cubic barium titanium niobium oxide Ba2TiNbO6 (space group Fm-3m) by r²SCAN+U => E_hull 0.0 meV atom⁻¹, DOS at E_F 0.24 per eV per atom, bare linear specific-heat coefficient γ_b 5.5 mJ/(mol K²), D_calc 6.39 g/cc
orthorhombic Pd-Pt-Bi compound Pd2Pt5Bi (space group Pbam) by r²SCAN => E_hull 61 meV atom⁻¹, cohesive energy 4.90 eV per atom, DOS at E_F 0.88 per eV per atom, bare linear specific-heat coefficient γ_b 16.64 mJ/(mol K²), D_calc 17.84 g/cc, formation energy per atom including spin-orbit coupling 0.005 eV per atom
monoclinic thallium cerium nickel selenide TlCeNiSe3 (space group P2_1/m) by r²SCAN+rVV10 => E_hull 86 meV atom⁻¹, cohesive energy 4.37 eV per atom, DOS at E_F 0.73 per eV per atom, bare linear specific-heat coefficient γ_b 10.32 mJ/(mol K²), D_calc 6.36 g/cc
orthorhombic barium copper sulfide Ba2CuS3 (space group Immm) by r²SCAN+rVV10 => E_hull 49 meV atom⁻¹, cohesive energy 4.66 eV per atom, DOS at E_F 0.11 per eV per atom, bare linear specific-heat coefficient γ_b 1.56 mJ/(mol K²), D_calc 4.54 g/cc
hexagonal Ta-Co-Al compound Ta2CoAl3 (space group P6_3/mmc) by r²SCAN => E_hull 0.0 meV atom⁻¹, cohesive energy 5.67 eV per atom, DOS at E_F 0.45 per eV per atom, bare linear specific-heat coefficient γ_b 6.36 mJ/(mol K²), D_calc 9.52 g/cc, formation energy per atom including spin-orbit coupling -0.440 eV per atom
Yb2SnGe2 (space group P4/mbm) by r²SCAN => E_hull 0.0 meV atom⁻¹, cohesive energy 3.72 eV per atom, DOS at E_F 0.74 per eV per atom, bare linear specific-heat coefficient γ_b 8.75 mJ/(mol K²), D_calc 8.74 g/cc, formation energy per atom including spin-orbit coupling -0.712 eV per atom
cubic magnesium aluminum sulfide MgAl5S8 (space group F-43m) by r²SCAN => E_hull 76 meV atom⁻¹, cohesive energy 4.31 eV per atom, DOS at E_F 0.17 per eV per atom, bare linear specific-heat coefficient γ_b 5.6 mJ/(mol K²), D_calc 2.67 g/cc
tetragonal Ti-V-W compound TiV2W5 (space group I4/mmm) by r²SCAN => E_hull 55 meV atom⁻¹, cohesive energy 6.76 eV per atom, DOS at E_F 0.88 per eV per atom, bare linear specific-heat coefficient γ_b 16.72 mJ/(mol K²), D_calc 14.66 g/cc, formation energy per atom including spin-orbit coupling -0.021 eV per atom
rhombohedral magnesium indium tin selenide MgIn4SnSe8 (space group R3m) by r²SCAN+rVV10 => E_hull 66 meV atom⁻¹, cohesive energy 3.38 eV per atom, DOS at E_F 0.27 per eV per atom, bare linear specific-heat coefficient γ_b 9.0 mJ/(mol K²), D_calc 5.44 g/cc, formation energy per atom including spin-orbit coupling -0.699 eV per atom
orthorhombic Y-Sc-Pd-Cu compound YScPdCu (space group Amm2) by r²SCAN => E_hull 46 meV atom⁻¹, cohesive energy 4.58 eV per atom, DOS at E_F 0.62 per eV per atom, bare linear specific-heat coefficient γ_b 5.88 mJ/(mol K²), D_calc 6.27 g/cc
Ti4N3 (space group I4/mmm) by r²SCAN => E_hull 42 meV atom⁻¹, cohesive energy 6.46 eV per atom, DOS at E_F 0.52 per eV per atom, bare linear specific-heat coefficient γ_b 8.61 mJ/(mol K²), D_calc 5.15 g/cc
rhombohedral cesium sodium cerium telluride Cs4NaCe3Te8 (space group R-3m) by r²SCAN+rVV10 => E_hull 60 meV atom⁻¹, cohesive energy 3.78 eV per atom, DOS at E_F 0.70 per eV per atom, bare linear specific-heat coefficient γ_b 26.4 mJ/(mol K²), D_calc 5.07 g/cc, formation energy per atom including spin-orbit coupling -1.450 eV per atom